Simulation summary

1. monoclinic indium monosulfide in C2/m: HSE06+D3(BJ) volume of the unit cell 596.5 Å³, number of formula units Z 12, volume per atom 24.86 Å³